Calculated properties

Cr1 Ni1 (P4/mmm, no. 123) was studied in r2SCAN, quasi-harmonic to first order, at constant pressure, with the electrons' part, if any, where its C_P (r²SCAN, T = 300 K) equals 47.8 J/(mol K).